DFT results

Hf4N3O (Cmmm) | DFT (r2SCAN) | average volume per atom 11.7 Å^3/atom
P63mc CuI(11-20) on I41/a NbO2(101) | r2SCAN+rVV10 | interface separation energy 0.49 J/m2 | minimum atom–atom distance between film and substrate 1.95 angstrom | dipole potential step across the interface -0.06 eV